Computed values

DFT (r2SCAN) gives ScB4 (space group P4/mbm) a lowest principal value of ρ<sub>e</sub>-ph at 300 K from the r2SCAN functional of 22.75 micro-ohm cm.